compound, space group, system, functional, result
Ag2BeGeSe4, I-4, V on Ge's site, r2SCAN with HSE06 band edges, full width at half maximum of the emission band at room temperature for hole capture at charge -1 0.21 eV
wolframite-type ScNbO4, P2/c, -, r2SCAN+rVV10, enthalpy of formation -3.41 eV atom⁻¹
orthorhombic CoPdAgIn, Pmmm, -, HSE, lowest optical phonon frequency at Γ (imaginary shown as negative) 97.93 cm⁻¹
orthorhombic Nb3V5, Cmmm, -, r²SCAN, Nb 4d PDOS at E_F (states/eV/Nb atom) 0.91; V 3d PDOS at E_F (states/eV/V atom) 1.13
cinnabar (HgS), -, at T = 300 K, r2SCAN+rVV10, κ_L 1.2 W/(m·K); isotopically pure lattice thermal conductivity 1.2 W/(m·K); κ_lat (grain size 100 nm) 1.0 W/(m·K); lattice thermal diffusivity (D_lat) 0.75 mm²/s; C_V per unit volume 1.62 MJ/(m³ K); heat-capacity-weighted anharmonic phonon linewidth as a percentage of frequency 3.2
orthorhombic GdNiSi2, Cmcm, -, r²SCAN, Gd 5d PDOS at E_F (states/eV/Gd atom) 0.46; Gd 4f PDOS at E_F (states/eV/Gd atom) 0.040; Ni 3d PDOS at E_F (states/eV/Ni atom) 0.32; Si 3p PDOS at E_F (states/eV/Si atom) 0.20
hexagonal HfZrCSe, P6_3mc, -, r²SCAN, bare Drude plasma energy 3.08 eV; minimum unscreened plasma energy over polarizations 2.38 eV; lowest-energy plasmon 20.35 eV; −Re(ε)/Im(ε) at a wavelength of 633 nm 0.16; total solar absorptance of an opaque surface 49 %; visible light transmittance of a 10 nm film 43 %
TlPrP2Se6, P21/c, -, r2SCAN+rVV10, main component V_zz of the EFG tensor at Tl 6.40 ×10²¹ V/m²; Tl-site field-gradient asymmetry parameter 0.40